YScGa₂ (Amm2) by MS-B86bl -> cell volume V 177.8 Å³, number of atoms in the cell 8, volume per atom 22.23 Å³
Sc₂Mg₆N (P-3m1) by r²SCAN -> cell volume V (18 atoms) 367.9 Å³
Pt₂HfS₆ (P3m1) by r2SCAN+rVV10 -> cell volume V (9 atoms) 182.8 Å³
ZrTaC (C2/m) by HSE -> cell volume V 184.0 Å³, number of formula units Z 4